Computed values

Mg2CoGa3 [P63/mmc] by DFT-r2SCAN -> unit cell volume (Z = 2) 187.4 Å³
NbTi2 [Fd-3m] by r2SCAN+rVV10 -> unit cell volume 419.5 Å³, number of formula units Z 8
Pd3Ga [P63/mmc] by optB86b-vdW -> volume of the conventional unit cell 117.7 Å³, number of formula units Z 2
PtNi2Si4 [R-3m] by DFT-r2SCAN -> unit cell volume (hexagonal axes) 284.7 Å³, number of formula units Z 3